Simulation summary

Within r²SCAN, Mo2Rh3Pt3 (Pm) is found to have a density of states at the Fermi level with spin-orbit coupling of 1.12 per eV per atom.

Within Stillinger-Weber (force field), ordered CdS0.4Se0.4Te0.2 (I-4m2) is found to have an isotropic shear modulus μ (Hill approximation) of 30.47 GPa, a Young's modulus (Voigt–Reuss–Hill average) of 76.75 GPa, an elastic stiffness constant C11 of 92.92 GPa, an elastic stiffness constant C12 of 27.30 GPa, an elastic stiffness constant C13 of 37.48 GPa and an elastic stiffness constant C33 of 88.23 GPa.

Zr8CoNi2 (I4/mmm) was studied in r²SCAN, where its total magnetic moment per atom equals 0.00 Bohr magnetons per atom.

Within r2SCAN + spin-orbit coupling, Ra2ZnN2 (I4/mmm) is found to have a VB spin splitting of 0.00 meV, a valence-band spin-splitting coefficient α of 0.00 eV Å, a SOC-induced conduction-band spin splitting of 0.00 meV and a conduction band spin splitting parameter α_c of 0.00 eV Å.

Within r2SCAN+rVV10, GdAlCl6 (C2) is found to have a conduction-band density-of-states effective mass of 38 mₑ, an effective conduction band density of states (300 K) of 5.8e+21 cm⁻³, a splitting between the lowest CB and the next like-spin CB of 0.03 eV, an energy of the opposite-spin conduction band minimum above the CBM of 0.73 eV, a hole effective mass m_p* of 3.2 mₑ and an in-plane hole effective mass of 7.8 mₑ.

ZnIn2Se2S2 (P1) was studied in r2SCAN + spin-orbit coupling, where its thermoelectric power of the undoped crystal at 900 K with density-of-states scattering equals -923 uV/K.

The Mg_{In} defect in Li2In2SiSe6 (Cc) (site 4a at 0.02 0.4 0.31) was studied in r2SCAN+rVV10 with HSE06 band edges, where its number of unpaired electrons in the +1 charge state equals 0.00, its number of unpaired electrons in the 0 charge state equals 1 and its number of unpaired electrons in the -1 charge state equals 0.00.

LiCaUF8 (I-4) was studied in r2SCAN+U and HSE06, where its low-frequency dielectric constant equals 9.1.

TlCdInI6 (P312) was studied in GGA-PBEsol, where its CBM effective mass equals 0.65 mₑ.

Within r2SCAN+rVV10 with HSE06 band edges, CoO(100) (Fm-3m) covered by Cd(10-11) (P6_3/mmc) (remark: this method failed a lab check: a barrier's change between two metals on one substrate) is found to have a φ_Bn of 2.02 eV and a φ_Bp of 1.59 eV.

Within HSEsol, TiOCl (Pmmn) is found to have a formation energy of -2.66 eV atom⁻¹. Experiment gives it a formation enthalpy of -761.5 kJ/mol (FeOCl type, 298 K).

Within r2SCAN+rVV10, the (010) surface of Ca5Al2Bi6 (Pbam) (ending in Ca over Bi) is found to have an out-of-plane displacement of outer calcium atoms (positive away from the slab centre) of -0.44 Å.

Within r²SCAN, V3Cr2Ru3 (Immm) is found to have an electric field gradient V_zz at Cr of 0.92 ×10²¹ V/m², an EFG asymmetry parameter η at the Cr site of 0.07, a magnitude of e²qQ/h at the Cr site of 3.34 MHz and a highest nuclear quadrupole resonance frequency of chromium of 1.67 MHz.

Within HSE, K2CuIn3Se6 (C2/c) (on the r2SCAN+rVV10 structure) is found to have a computed min. direct gap of 1.84 eV.

YCo2Si (Cmcm) was studied in r²SCAN, where its total magnetic moment per atom equals 0.00 Bohr magnetons per atom.

Within r2SCAN+rVV10 with HSE06 band edges, the V_{Si} defect in Ag2SiTe3 (Cc) is found to have a number of unpaired electrons in the 0 charge state of 0.00, a number of unpaired electrons in the -1 charge state of 1 and a number of unpaired electrons in the -2 charge state of 0.00.